Calculated properties

YZrFe6B4 (#47) by r2SCAN -> bulk modulus K 191 GPa
NaYGe (#194) by r2SCAN -> calculated density 4.44 g/cc, energy relative to competing phases 30 meV atom⁻¹, E_coh 3.66 eV atom⁻¹, Fermi-level density of states 0.07 per eV per atom
Rb3CrF7 (#127) by r2SCAN+U and HSE06 -> frequency of the strongest IR mode 589 1/cm, maximum IR mode intensity 1118 km/mol, sum of IR intensities 2575 km/mol, frequency of the highest polar LO mode 685 1/cm
Cs2Np2Se5 (#64) by r2SCAN+rVV10 -> magnetic moment on the neptunium atom 3.13 μ_B
Ca2N on top of AlN(0001) by r2SCAN -> energy per unit interface area 1.26 J/m²
SrAg2SiF8 (P2/m) by r2SCAN -> E_above_hull 80 meV atom⁻¹, E_coh 4.45 eV atom⁻¹, calculated density 4.71 g/cc
KAg2BiF8 (#2) by r2SCAN -> first-neighbor distance r(Ag–F) 2.03 Å, first-neighbor distance r(Bi–F) 2.29 Å, first-neighbor distance r(K–F) 2.59 Å
Ba2ZnBi6 (#12) by r2SCAN+rVV10 -> modulus of the zinc nuclear quadrupole coupling e²Qq/h 6.35 MHz, highest-frequency Zn NQR line 1.75 MHz
C2H6SeSCl2 (#4) by r2SCAN+rVV10 -> C 2p electron count per atom (filled states) 3.3, mean energy of the filled carbon 2p states measured from the valence band edge -5.40 eV, H 1s electron count per atom (filled states) 0.6, mean energy of the filled hydrogen 1s states measured from the valence band edge -5.42 eV, Se 4p electron count per atom (filled states) 3.7, S 3p electron count per atom (filled states) 3.7
KBS2 (R-3c), electrons by HSE06 + SOC -> thermopower S with 1e+18 carriers/cm³ at 600 K -758 uV/K, thermopower S with 1e+19 carriers/cm³ at 600 K -559 uV/K, thermopower S with 1e+20 carriers/cm³ at 600 K -360 uV/K, thermopower S with 1e+21 carriers/cm³ at 600 K -156 uV/K
Sc8RhGa3 (#186) by r2SCAN -> Drude plasma frequency 0.45 eV, Fermi velocity vF (rms) 1.46 ×10⁵ m/s, interconnect figure of merit ρλ 387 ×10⁻¹⁶ Ω m², minimum unscreened plasma frequency 0.35 eV, maximum Drude plasma frequency 0.50 eV, ρ × λ (best axis) 338 ×10⁻¹⁶ Ω m²
vacancy-ordered double perovskite Cs2SnI6 by HSE06+D3 (remark: without LO-TO splitting) -> highest-frequency Γ mode without LO–TO splitting 171 1/cm
chalcopyrite ZnSiAs2 by r2SCAN -> axial strain εa (%) at a volume strain of 1% 0.34, percent expansion of the c axis for 1% volume expansion 0.32
Zr6Rh2N(001) surface (#12), terminated by Zr over Rh by r2SCAN -> surface energy per unit area 1.73 J/m²
GaO (Imm2) by r2SCAN -> shear modulus 43.6 GPa, Young's modulus 110 GPa, negative ratio of transverse to axial strain 0.26, calculated density 4.65 g/cc, bulk modulus under hydrostatic loading 73.4 GPa, universal elastic anisotropy index 0.83
Ba(110) on GaN(11−20) (wurtzite structure) by r2SCAN+rVV10 with HSE06 band edges -> n-type barrier height 1.01 eV
V2NbSb (#40) by SevenNet-0 (machine-learned potential) -> atomic volume 16.5 Å³ per atom
Nd3AgSiS7 (#173), at 600 K by r2SCAN -> median phonon mean free path for heat conduction 14 nm, median phonon group velocity (heat-carrying modes) 2.4 km/s, median lifetime of heat-carrying phonons 6.7 ps
orthorhombic perovskite PrInO3 by the Bethe-Salpeter equation (on r2SCAN's bands) -> Bethe-Salpeter binding energy Eb of the first singlet exciton 0.239 eV, exciton singlet–triplet splitting 23.1 meV, E(first non-dark singlet) − E(S1) 239 meV
Mg2Pd2Si3 (#12) by r2SCAN -> elastic constant C46 -1.1 GPa
TaPd4Au4 (#139) by r2SCAN -> unscreened Drude ħω_p 4.09 eV, smallest principal Drude plasma energy ħω_p 3.96 eV, plasmonic quality factor −ε1/ε2 at 633 nm 0.11, solar absorptance of an opaque sample 37 %, fraction of daylight transmitted by a 10-nm-thick film 17 %, spectral width of the indefinite-permittivity range 0.00 eV
ordered Sb2Se2.625S0.375 (#2), vacant sulfur site, site 2i at 0.12 0.81 0.3 by r2SCAN+rVV10 with HSE06 band edges (remark: further charges may be stable) -> ZPL energy for electron capture by the +1 charge state 0.89 eV, reorganisation energy λ for electron capture by a centre of charge +1 0.54 eV, average phonon energy for electron capture in charge state +1 12 meV, HR factor S, lower limit (e⁻ capture, charge state +1) 43.6, classical barrier for nonradiative electron capture in the +1 charge state 0.06 eV
NbS2Br2 (#2) by r2SCAN+rVV10 -> single-axis rms displacement u_rms (Nb, 298 K) 0.092 Å, single-axis rms displacement u_rms (S, 298 K) 0.116 Å, single-axis rms displacement u_rms (Br, 298 K) 0.113 Å
LiYI4 (C2/m) by rVV10 -> lowest zone-centre optic mode frequency (negative when imaginary) 44.15 1/cm